First-principles data

compound, space group, case, functional, remark, result
Au₈Zn₂Sn, "C2/m, #12", -, r²SCAN, -, N(EF) including spin-orbit coupling 0.24 per eV per atom
MgFe₄Rh₅, "P4/mmm, #123", -, r²SCAN, -, minimum Fe–Rh interatomic distance 2.54 Å; minimum Mg–Rh interatomic distance 2.71 Å
FeTh₂N₄, "I4/mmm, #139", "double counting: following, bands: pbesol, kelvin: 600", "PBEsol+DMFT at 600 K, paramagnetic", -, "gap in the paramagnetic DMFT spectral function 0.0 eV; mass enhancement m*/m from DFT+DMFT 2.70; Sommerfeld constant per formula unit calculated within DMFT 38.3 mJ/(mol K²); max. long-lived local moment mz (DMFT, PM phase) 1.31 Bohr magnetons; largest instantaneous local magnetic moment along one axis from DMFT 2.06 Bohr magnetons"
Mg₃Zn₂Ga₉, "Immm, #71", -, r²SCAN, -, Bader volume averaged over Mg sites 7.3 Å³; Bader volume averaged over Zn sites 16.7 Å³; Bader volume averaged over Ga sites 21.5 Å³
Cr2AlC MAX phase, P63/mmc, -, r²SCAN, -, a-axis thermal pressure coefficient at 300 K 4.3 MPa/K; temperature derivative of thermal pressure in the b direction at 300 K 4.3 MPa/K; c-axis thermal pressure coefficient at 300 K 4.5 MPa/K
Sr₂TeCl₂, "P3̄m1, #164", -, r²SCAN, -, "frequency of the lowest Γ-point optical mode (negative values denote imaginary frequencies) 81.20 cm^-1; lattice thermal conductivity at 300 K, averaged over x, y and z 2.529 W m⁻¹ K⁻¹; κ_lat ⊥ c at 300 K 2.479 W m⁻¹ K⁻¹; c-axis phonon thermal conductivity κph at T = 300 K 2.631 W m⁻¹ K⁻¹; orientation-averaged phonon thermal conductivity at 300 K for isotopically pure material 2.548 W m⁻¹ K⁻¹"
film of trigonal HfSe₂(0001) on cubic CeO₂(111), -, -, r²SCAN+rVV10 with HSE06 band edges, -, Ev(film) - Ev(substrate) 0.800 eV; Ec(film) - Ec(substrate) -1.68 eV
Ag₂MgGeS₄, "I4̄, #82", "point defect Al_{Ge}, in the growth that favours it most", r²SCAN with HSE06 band edges, -, energy of defect formation with the Fermi level at the gap centre 0.40 eV
Rb₃HoY₂Se₆, "C2/m, #12", -, HSE, 4f levels left out, calculated energy band gap 2.75 eV
I41/amd Sn(110) on I-42d CuGaS2(110), -, -, r²SCAN+rVV10, this method failed a lab check: work of separation, work of separation 0.777 J m⁻²
Ba3(AsO4)2, R-3m, interstitial O, r²SCAN with HSE06 band edges, further charges may be stable, (2+/1+) level relative to the valence band maximum 0.67 eV; (2+/1+) level's depth below the conduction band minimum 5.61 eV; (1+/0) level relative to the valence band maximum 1.47 eV; (1+/0) level's depth below the conduction band minimum 4.81 eV
SrPt₂O₄, "I4₁/a, #88", -, HSE, -, calculated energy band gap 0.00 eV
Ag₃SbSe₂S₂, "Pmn2₁, #31", -, r²SCAN+rVV10, -, net magnetic moment μ 0.00 μB/atom
"amorphous Co–W–P (80 at.% Co, 8 at.% W and 12 at.% P)", -, -, r²SCAN, a learned potential made the glass; some cells are partly ordered, mass density 9.68 g/cm³
HfWO₄, "P4/nmm, #129", -, PET-OMat-S (machine-learned potential), without LO-TO splitting, highest Γ-point phonon frequency 659 cm^-1
La₂MgPt₃Al₄, "P4̄m2, #115", -, r²SCAN, -, bulk modulus 105 GPa
Ga₄As₂BiP, "I4̄, #82", -, PET-OMAD-S (machine-learned potential), -, volume per atom 23.9 Å^3/atom
Na₂SrMnBr₈, "P2/m, #10", -, r²SCAN+SOC, -, net spin magnetization 0.10 T
CaRuAl₄As₂, "R3̄m, #166", -, r²SCAN, -, G 46 GPa; tensile modulus 117 GPa
C₁₀H₁₂AgF₃N₂O₂, "P1̄, #2", -, r²SCAN+rVV10, -, C45 -1.2 GPa; C46 -3.8 GPa; C56 -2.9 GPa
MgRh4Ir3, C2/m, -, r²SCAN, -, unscreened Drude plasma energy 5.84 eV; lowest unscreened intraband plasma energy over electric-field directions 4.86 eV; plasmonic quality factor −ε1/ε2 at 633 nm 0.87; solar absorptivity of the opaque material 21 %; daylight transmittance of a 10 nm film 12 %; width of the energy range where the principal components of Re ε differ in sign 0.00 eV
Ca₃Zn₂Si₂, "C2/m, #12", -, r²SCAN, -, C11 85.5 GPa; C12 27.3 GPa; C13 35.3 GPa; C22 105 GPa; C23 31.4 GPa; C33 81.2 GPa
Nb₂PdSe₆ (201̄), "C2/m, #12", "outermost layer Se, subsurface 2 Se", r²SCAN+rVV10, -, surface energy 0.20 J m⁻²
BaSr₃Ca₈, "Cm, #8", -, r²SCAN, -, bulk modulus 15 GPa
Cs₂IrTe₃O₁₂, "C2/m, #12", -, r²SCAN, -, calculated energy band gap 0.08 eV
TiGeO₄, "I4₁/a, #88", -, DD-r²SCANH+SOC, -, calculated minimum vertical band gap 4.627 eV
Fe₃GaO₆, "Pna2₁, #33", -, r²SCAN+U, -, largest local moment 3.89 Bohr magnetons; magnetization 0.00 T; min(E_non-FM) − EFM -197 meV per magnetic atom
MgH₄C₄O₆, "I222, #23", -, r²SCAN, -, C11 56.7 GPa; C12 33.0 GPa; C13 28.7 GPa; C22 116 GPa; C23 34.2 GPa; C33 103 GPa
SrLaAlO₄, "I4mm, #107", holes, HSE06+SOC, -, maximum PF/τ at 300 K 27 ×10¹⁰ W/(m K² s); maximum PF/τ at 600 K 51 ×10¹⁰ W/(m K² s); maximum PF/τ at 900 K 63 ×10¹⁰ W/(m K² s)
Tl₆ReCl₁₂, "R3̄, #148", -, r²SCAN+rVV10, -, plasma energy 0.98 eV; √⟨v_F²⟩ 1.58 ×10⁵ m/s; ρλ 86.1 ×10⁻¹⁶ Ω m²; min. plasma freq. 0.66 eV; highest plasma frequency ωp in any direction 1.11 eV; ρ × λ (best axis) 70.5 ×10⁻¹⁶ Ω m²
RbCrOsO₆, "P312, #149", -, r²SCAN, -, mean combined spin moment of each Cr atom and the polarization it induces 2.81 Bohr magnetons
Tl2BaPaF8, I-4m2, -, r²SCAN, -, electron effective mass m* 48.00 m_0